Mg$_{3}$ZnS$_{4}$ (P4/mmm) | AM05 | unit cell volume 138.4 Å³ | number of formula units Z 1
BaVI$_{4}$ (P2/m) | r²SCAN+D3(BJ) | unit-cell volume 246.2 Å³ | number of atoms in the cell 6 | volume per atom 41.03 Å³
CaMg2P2 (Pnma) | r²SCAN | volume of the unit cell 443.8 Å³ | number of formula units Z 4
VMo$_{2}$N$_{3}$ (R32) | LAK | cell volume V (hexagonal axes) 177.5 Å³ | number of formula units Z 3
LaPt$_{2}$CuGa$_{2}$ (Cmmm) | r²SCAN | unit cell volume 212.9 Å³ | number of atoms in the cell 12
cubic perovskite calcium titanate | GGA-PBEsol | unit cell volume (Z = 1) 57.00 Å³
LaIn$_{2}$S$_{4}$ (Cmmm) | PET-OMAD-S (machine-learned potential) | unit cell volume (14 atoms) 329.4 Å³
GeSi$_{6}$C (R3m) | MS1 | cell volume (hexagonal axes) 437.9 Å³ | number of atoms in the cell 24 | volume per atom 18.25 Å³
hcp Nb (P63/mmc) | DFT-LDA | unit-cell volume (2 atoms) 35.43 Å³
Y$_{5}$LuTa$_{2}$O$_{14}$ (C2/m) | SevenNet-l3i5 (machine-learned potential) | volume of the unit cell (Z = 2) 587.7 Å³
CaMn$_{4}$O$_{5}$ (R$\bar{3}$m) | r²SCAN+U | volume of the unit cell (hexagonal axes, 30 atoms) 344.1 Å³
La$_{3}$GeS$_{2}$ (C2/c) | GGA-PBEsol | cell volume V (24 atoms) 629.0 Å³ | volume per atom 26.21 Å³
BaAsF (Cmcm) | GGA-PBEsol | volume of the conventional unit cell 277.8 Å³ | number of formula units Z 4
Mg$_{2}$La$_{2}$Ag$_{3}$AuGa$_{2}$ (C2) | GGA-PBEsol | conventional cell volume (20 atoms) 431.8 Å³ | volume per atom 21.59 Å³
Zn2CuAl (Cmmm) | r²SCAN | conventional cell volume 110.3 Å³ | number of formula units Z 2
Mg$_{8}$Pt$_{4}$Pd$_{2}$ZnCu (P2/m) | BEEF-vdW | cell volume V (16 atoms) 263.3 Å³ | volume per atom 16.46 Å³
Cu$_{2}$MnZrS$_{4}$ (Fmm2) | SevenNet-0+D3(BJ) (machine-learned potential) | unit cell volume 621.8 Å³ | number of atoms in the cell 32 | volume per atom 19.43 Å³
Zr2FePtSbAs (Cc) | r²SCAN | conventional cell volume (24 atoms) 459.7 Å³
boron antimonide (BSb) (P6$_{3}$/mmc) | r²SCAN+rVV10 | unit cell volume (Z = 2) 94.24 Å³
MgBeC$_{2}$N$_{4}$ (C222) | PET-OMat-S (machine-learned potential) | cell volume 189.3 Å³ | number of atoms in the cell 16 | volume per atom 11.83 Å³
Pt$_{3}$Sn (P6$_{3}$/mmc) | PET-MAD-S 1.6 (machine-learned potential) | cell volume V 130.1 Å³ | number of atoms in the cell 8
K$_{2}$SrTiO$_{4}$ (I$\bar{4}$) | r²SCANh | cell volume V 306.4 Å³ | number of atoms in the cell 16
Cs6PtGa4S10 (Immm) | r²SCAN | conventional cell volume (42 atoms) 1372 Å³
Pb2SnSiP4 (I-4) | PET-OMAD-S (machine-learned potential) | unit-cell volume 391.2 Å³ | number of atoms in the cell 16 | volume per atom 24.45 Å³